Computed values

Formula & Symmetry & Functional & Result \\
\hline
CsRbLiAlH6 & P3m1 & PET-OMat-S (machine-learned potential) & unit cell volume 158.3 Å³; number of atoms in the cell 10; volume per atom 15.83 Å³ \\
LaAgIn$_{5}$ & P4/mmm & DFT (r2SCAN) & unit cell volume 181.0 Å³; number of atoms in the cell 7 \\
D03 Ta3W & Fm-3m & DFT (PBE) & unit cell volume 282.0 Å³; number of formula units Z 4 \\
stannite Cu$_{2}$CdSnSe$_{4}$ & I$\bar{4}$2m & DFT (PBEsol) & unit cell volume 385.3 Å³; number of formula units Z 2; volume per atom 24.08 Å³ \\
SrSc$_{2}$O$_{4}$ & Fd$\bar{3}$m & PET-MAD-S 1.6 (machine-learned potential) & unit cell volume 792.4 Å³; number of formula units Z 8 \\
CrV$_{3}$ & P4/nmm & MS1 & unit cell volume 101.7 Å³; number of formula units Z 2; volume per atom 12.71 Å³ \\
Pb$_{3}$HgSTe$_{3}$ & R3m & DFT (r2SCAN) & unit cell volume (hexagonal axes, Z = 3) 743.6 Å³; volume per atom 30.98 Å³ \\
α′-CoFe & - & DFT (PBEsol) & unit cell volume 22.16 Å³; number of formula units Z 1 \\